Crystal & Space group & Method & Result \\
\hline
orthorhombic HfNb$_{2}$C$_{3}$ & No. 71 & PBEsol+DMFT & Sommerfeld constant 4.500 mJ/(mol K²) \\
cubic ordered W$_{0.5}$Mo$_{0.5}$ & No. 227 & PBEsol+DMFT & Sommerfeld constant 1.497 mJ/(mol K²) \\
cubic GaFe$_{3}$ & No. 223 & PBEsol+DMFT & Sommerfeld constant 112.64 mJ/(mol K²) \\
orthorhombic OsHfSi & No. 46 & r2SCAN & convex hull distance ΔE$_{hull}$ 0.0 meV atom⁻¹; cohesive energy E$_{c}$ 7.29 eV/atom; electronic density of states at the Fermi level N(E$_{F}$) 0.26 per eV per atom; unrenormalised electronic heat capacity coefficient 1.80 mJ/(mol K²); density ρ 14.13 g/cm3; formation energy with SOC -0.903 eV/atom \\
hexagonal FeTiC & No. 189 & r2SCAN & convex hull distance ΔE$_{hull}$ 260 meV atom⁻¹; cohesive energy E$_{c}$ 6.05 eV/atom; electronic density of states at the Fermi level N(E$_{F}$) 0.44 per eV per atom; unrenormalised electronic heat capacity coefficient 3.12 mJ/(mol K²); density ρ 6.69 g/cm3 \\
Ba4OI6 & P63mc & r²SCAN+rVV10 & isochoric molar heat capacity at 50 K 173 J/(mol K); isochoric molar heat capacity at 100 K 232 J/(mol K); isochoric molar heat capacity at 200 K 261 J/(mol K); isochoric molar heat capacity at 298 K 267 J/(mol K); isochoric molar heat capacity at 600 K 273 J/(mol K); isochoric molar heat capacity at 1000 K 274 J/(mol K) \\
monoclinic Al$_{2}$Ta$_{2}$Ti$_{5}$ & No. 12 & r2SCAN & convex hull distance ΔE$_{hull}$ 83 meV atom⁻¹; cohesive energy E$_{c}$ 5.34 eV/atom; electronic density of states at the Fermi level N(E$_{F}$) 0.75 per eV per atom; unrenormalised electronic heat capacity coefficient 16.02 mJ/(mol K²); density ρ 7.10 g/cm3; formation energy with SOC -0.177 eV/atom \\
Y5Ni6In11 & Cmmm & r2SCAN & convex hull distance ΔE$_{hull}$ 19 meV atom⁻¹; cohesive energy E$_{c}$ 3.89 eV/atom; electronic density of states at the Fermi level N(E$_{F}$) 0.41 per eV per atom; unrenormalised electronic heat capacity coefficient 21.1 mJ/(mol K²); density ρ 7.64 g/cm3 \\